{"formula": "scheelite-type MoCaO4", "sg": "I4_1/a, no. 88", "xc": "r²SCAN", "Mo 4d PDOS per atom integrated over occupied states": 3.4, "DOS-weighted average of E − E_VBM over occupied Mo 4d states [eV]": -3.81, "O 2p PDOS per atom integrated over occupied states": 4.9, "DOS-weighted average of E − E_VBM over occupied O 2p states [eV]": -2.05}
{"formula": "InAgCs2Cl6 double perovskite", "sg": "Fm-3m, no. 225", "xc": "r2SCAN+rVV10", "hull distance [meV per atom]": 0.0, "cohesive energy Ec [eV per atom]": 3.28, "crystallographic density Dx [g/cc]": 4.11}
{"formula": "Sc2TiVO6", "sg": "R3", "xc": "r2SCAN+U", "single-axis rms displacement u_rms (Sc, 0 K) [Å]": 0.041, "single-axis rms displacement u_rms (Ti, 0 K) [Å]": 0.038, "single-axis rms displacement u_rms (V, 0 K) [Å]": 0.038, "single-axis rms displacement u_rms (O, 0 K) [Å]": 0.053}
{"formula": "Au3AgMg2Y3", "sg": "Amm2, no. 38", "xc": "r²SCAN", "principal component of the electric field gradient at the magnesium site [×10²¹ V/m²]": 0.34, "asymmetry parameter of the electric field gradient at Mg": 0.47, "abs(CQ) for Mg [MHz]": 1.62, "position of the highest-frequency peak in the magnesium NQR spectrum [MHz]": 0.466, "principal component of the electric field gradient at the silver site [×10²¹ V/m²]": -3.20, "asymmetry parameter of the electric field gradient at Ag": 0.87}
{"formula": "Ta2S3", "sg": "P2_1/m, no. 11", "xc": "GGA-PBEsol", "compression modulus [GPa]": 110}
{"formula": "CeSrRb2S4", "sg": "P2/m, no. 10", "xc": "r2SCAN+rVV10", "E(VB) − E(VB−1) [eV]": 0.13}
{"formula": "MgAsO3", "sg": "R-3, no. 148", "xc": "HSE", "calculated band-gap energy [eV]": 3.19}
{"formula": "Ti3Ir2NiAl3", "sg": "P-62m", "case": "+4.5% biaxial strain in the (0001) plane", "xc": "MACE-MPA-0 (machine-learned potential)", "total energy per atom referenced to zero strain [meV per atom]": 40.98, "mean in-plane normal stress in the tension-positive convention [GPa]": 9.617}
{"formula": "kyanite-type Al2GeO5", "sg": "P-1", "case": "Mg on Al's site, site 2i at 0.45 0.71 0.7", "xc": "r2SCAN with HSE06 band edges", "remark": "further charges may be stable", "luminescence band width at 300 K for capture of an electron by the defect with charge 0 [eV]": 0.76}
{"formula": "K2BaCuN6O12", "sg": "Fmmm, no. 69", "xc": "r2SCAN with spin–orbit coupling", "orbital moment μL of Cu for spins parallel to the a axis [μ_B]": 0.017, "Cu orbital moment for magnetization along the b axis [μ_B]": 0.023}
{"formula": "CoMnCaP2", "sg": "I-4m2, no. 119", "xc": "r²SCAN", "Mn 3d PDOS per atom integrated over occupied states": 5.8, "occupied Mn 3d band center relative to the Fermi level [eV]": -3.24, "Co 3d PDOS per atom integrated over occupied states": 7.9, "occupied Co 3d band center relative to the Fermi level [eV]": -2.47, "P 3p PDOS per atom integrated over occupied states": 4.1, "occupied P 3p band center relative to the Fermi level [eV]": -4.37}
{"formula": "BiCoTi", "sg": "F-43m, no. 216", "xc": "GGA-PBEsol", "total (electronic + ionic) dielectric constant": 33.6}
{"formula": "AgGeF5", "sg": "C2/c, no. 15", "xc": "r²SCAN", "effective electron mass at 7° to the c direction [mₑ]": 0.53, "electron effective mass m* along a direction tilted 7° from the reciprocal axis a* [mₑ]": 0.56, "electron effective mass along b [mₑ]": 0.59}
{"formula": "AgHI", "sg": "C2/m, no. 12", "xc": "r²SCAN", "non-SOC r2SCAN band gap [eV]": 2.60}
{"formula": "N2H8MoO4", "sg": "C2/m, no. 12", "xc": "r2SCAN+rVV10", "average Bader charge of N [e]": -1.21, "average Bader charge of H [e]": 0.51, "average Bader charge of Mo [e]": 2.68, "average Bader charge of O [e]": -1.08}
{"formula": "Pd", "case": "-1.6% biaxial strain in the (110) plane", "xc": "GGA-PBEsol", "electron-phonon coupling parameter": 0.330, "conduction-electron mean free path at 300 K [nm]": 8.106}
{"formula": "ZrHfO4", "sg": "Pmma, no. 51", "case": "temperature: 300", "xc": "r²SCAN", "LTC in the direction of easiest heat flow at 300 K from the phonon Boltzmann equation at the r2SCAN level [W/m-K]": 16.71, "average lattice thermal conductivity κL at 300 K without isotope scattering (Boltzmann transport equation, r2SCAN) [W/m-K]": 13.14, "fractional four-phonon contribution to the inverse lifetime of heat-carrying phonons at 300 K from Boltzmann transport theory at the r2SCAN level [%]": 9.2, "phonon MFP at 50% of cumulative κL at 300 K from the Boltzmann transport equation with r2SCAN [nm]": 35.0, "κL along a at 300 K (BTE, r2SCAN) [W/m-K]": 16.71, "κ_lat,b (300 K, BTE, r2SCAN) [W/m-K]": 16.19}
{"formula": "CaSr3Sb2", "sg": "Immm, no. 71", "xc": "r2SCAN+rVV10", "opaque-surface solar absorptance α_sol [%]": 68, "visible light transmittance of a 10 nm film [%]": 55, "width of the hyperbolic region [eV]": 0.00, "absorptive part ε2 of the interband dielectric function averaged from 800 to 2500 nm": 3.7}
{"formula": "a-Ge–S (29 at.% Ge and 71 at.% S)", "xc": "r2SCAN+rVV10", "remark": "a learned potential made the glass; this method failed its lab check; its conductivities tend to be low", "κAF at 100 K [W/m-K]": 0.154, "κAF at 150 K [W/m-K]": 0.174, "κAF at 200 K [W/m-K]": 0.186, "κAF at 250 K [W/m-K]": 0.192, "κAF at 400 K [W/m-K]": 0.201, "κAF at 500 K [W/m-K]": 0.204}
{"formula": "SbO5As", "sg": "P2_12_12_1, no. 19", "case": "substitutional N on the O site, site 4a at 0.19 0.02 0.81", "xc": "r2SCAN with HSE06 band edges", "remark": "further charges may be stable", "0–0 transition energy for hole capture starting from charge state -1 [eV]": 2.71, "reorganisation energy λ for hole capture by a centre of charge -1 [eV]": 1.10, "⟨ħω⟩ (h⁺ capture, initial q = -1) [meV]": 68, "lower limit of the Huang-Rhys parameter for hole capture at q = -1": 16.3, "classical activation barrier to radiationless hole capture at a centre of charge -1 [eV]": 0.58, "luminescence band maximum for radiative capture of a hole by the defect with charge -1 [eV]": 1.61}
{"formula": "amorphous zirconium-oxygen (33.3 at.% Zr and 66.7 at.% O)", "case": "substitutional Be on the Zr site", "xc": "HSE", "remark": "this method missed its lab check; a learned potential made the glass; only 2 of 6 sites gave a value", "trap level σ over sites (vertical transition -1 → -2, energies from Ev) [eV]": 0.07}
{"formula": "Cl as an interstitial at the interface of C54-TiSi2(010) on Si(001)", "case": "1.35×10¹⁴ per cm²", "xc": "r²SCAN", "remark": "another sort of site lies lower; the contact is strongly strained; a lone dopant may differ; an idealized interface; this method failed its lab check", "interstitial energy in the silicon interior with respect to the main interface site [eV]": 2.05, "E_rel of the interface interstitial vs. the main interface site [eV]": 0.00, "energy difference ΔE for Si-site substitution in the first Si atomic layer, measured from the main interface site [eV]": -0.72, "ΔE(X_Si, layer 2 of C54-TiSi2), referenced to the main interface site [eV]": -0.66, "site energy of the impurity at a bulk Si lattice site in C54-phase TiSi2 with respect to the main interface site [eV]": 0.66, "E(interstitial, bulk C54-TiSi2) − E(main interface site) [eV]": 3.06}
{"formula": "Tl2KSbBr6", "sg": "R3, no. 146", "case": "antimony-121 Mössbauer spectra", "xc": "r2SCAN+rVV10", "Sb isomer shift relative to InSb [mm/s]": -9.82, "Sb quadrupole interaction eQV_zz [mm/s]": 0.07, "principal component of the electric field gradient at the antimony site [×10²¹ V/m²]": -0.17, "asymmetry parameter of the electric field gradient at Sb": 0.00}
{"formula": "Cd3Ba2O5", "sg": "C2/m, no. 12", "xc": "r²SCAN", "formation energy [eV per atom]": -1.89}